DFT results

compound; space group; method; root-mean-square displacement of Zr along one axis at 298 K [Å]; root-mean-square displacement of Sn along one axis at 298 K [Å]; root-mean-square displacement of B along one axis at 298 K [Å]
Zr5Sn3B; P63/mcm; r²SCAN; 0.068; 0.073; 0.079